Simulation summary

Calculations on HfTaSe4 in P-3m1 with r2SCAN+D3(BJ) yield a ΔEf of -1.21 eV/atom.
With r²SCAN, we obtain for Y3InGe in Fmm2 a ΔEf of -0.77 eV/atom.
Calculations on Mn2CoPd9 in I4/mmm (I4/mmm-ordered, unlike-pair fraction 56%) with SevenNet-0 (machine-learned potential) yield a ΔEf of -0.12 eV/atom.
Calculations on ordered PbSi0.5Ge2.5 in Cm with GGA-PBEsol yield a ΔEf of 0.22 eV/atom.